First-principles data

1. Cd3 Hg3 S1 Se5 (P3m1): Stillinger-Weber (force field) unit-cell volume (12 atoms) 328.6 Å³, volume per atom 27.38 Å³
2. Ag1 O1 (P4_2/mmc): PBE unit cell volume 61.08 Å³, number of formula units Z 2, volume per atom 15.27 Å³
3. VS2Cl2 (P-1): r²SCAN+D4 unit cell volume (10 atoms) 211.6 Å³
4. F2 Mg2 O1 (R-3m): r²SCAN+rVV10 conventional cell volume (hexagonal axes) 158.8 Å³, number of formula units Z 3
5. Fe6 Pd5 Pt1 (Immm): r2SCAN conventional cell volume 329.5 Å³, number of formula units Z 2, volume per atom 13.73 Å³
6. B1 Fe2 Si1 Y1 (I4mm): PET-OMat-S (machine-learned potential) unit-cell volume 132.5 Å³, number of atoms in the cell 10, volume per atom 13.25 Å³
7. Ba2Ca2Zn2BiAs3 (Cm): PBEsol unit cell volume 550.3 Å³, number of formula units Z 2
8. La2 Mg3 Sr1 (P4/mmm): PBEsol conventional cell volume 189.3 Å³, number of atoms in the cell 6
9. Co4 Fe1 Ni2 (Cm): PBEsol conventional cell volume (14 atoms) 146.7 Å³
10. Co1 Fe1 V1 (I4mm): r2SCAN unit cell volume 72.06 Å³, number of atoms in the cell 6
11. Bi2 S3 (Pnma): HSE06+D3 unit-cell volume (Z = 4) 470.2 Å³, volume per atom 23.51 Å³
12. Al3 In4 N7 (P3): r²SCAN+rVV10 cell volume V (28 atoms) 364.3 Å³
13. Al4 Ba1 Si2 Zn1 (P4/mmm): PBEsol volume of the unit cell (8 atoms) 160.8 Å³
14. Na1 O2 V1 (R-3m): SevenNet-l3i5 (machine-learned potential) (remark: not the ground state) unit cell volume (hexagonal axes, Z = 3) 132.7 Å³, volume per atom 11.06 Å³
15. Mo6 S8 Sn1 (R-3): r2SCAN unit cell volume (hexagonal axes) 850.1 Å³, number of atoms in the cell 45
16. Cd2 In3 Sc1 (P-3m1): r2SCAN unit cell volume (24 atoms) 539.3 Å³
17. Zn3BN3 (P4/mmm): PBE volume of the conventional unit cell (Z = 1) 75.19 Å³, volume per atom 10.74 Å³
18. C2 Eu1 (I4/mmm): HSE06 volume of the conventional unit cell (6 atoms) 109.9 Å³
19. 2H-TaTe2 (P63/mmc): LDA cell volume 152.1 Å³, number of formula units Z 2, volume per atom 25.36 Å³
20. Mg3 S2 Se1 (P3m1): LDA unit cell volume 137.6 Å³, number of formula units Z 1
21. vacancy-ordered double perovskite Cs2TeBr6: r2SCAN unit cell volume 1352 Å³, number of formula units Z 4
22. Bi3In3S8 (R-3m): r²SCAN+rVV10 conventional cell volume (hexagonal axes) 1112 Å³, number of atoms in the cell 42
23. Al1 B1 O3 (R-3): r2SCAN cell volume V (hexagonal axes, Z = 6) 270.6 Å³, volume per atom 9.020 Å³
24. SiGe (Cm): MACE-MPA-0 (machine-learned potential) unit cell volume 260.9 Å³, number of formula units Z 6
25. Ca1 P1 Pt3 (P4mm): r2SCAN cell volume 87.35 Å³, number of atoms in the cell 5
26. I6 K3 Sb1 (P2_1/c): r²SCAN+rVV10 conventional cell volume (Z = 2) 846.0 Å³
27. Al4 As1 N2 P1 (P-42m): PBEsol unit cell volume (8 atoms) 121.3 Å³
28. Bi2 Mg8 Rh1 (C2/m): r2SCAN unit cell volume (Z = 2) 506.7 Å³
29. MgZnO2 (P3m1): r2SCAN volume of the unit cell 47.23 Å³, number of formula units Z 1, volume per atom 11.81 Å³
30. Bi-II: CHGNet 0.3.0 (machine-learned potential) (remark: doubtful) cell volume V (4 atoms) 135.5 Å³
31. Gd6TeO12 (R-3): r2SCAN volume of the unit cell (hexagonal axes) 808.8 Å³, number of atoms in the cell 57
32. Ba1 Ge2 Pt1 Ru1 (I-4m2): PBEsol volume of the unit cell 208.3 Å³, number of formula units Z 2, volume per atom 20.83 Å³